- In₅NiRh₄ in P4/mmm: r²SCAN C11 223 GPa, C12 122 GPa, C13 147 GPa, C33 198 GPa, C44 83.6 GPa, C66 80.2 GPa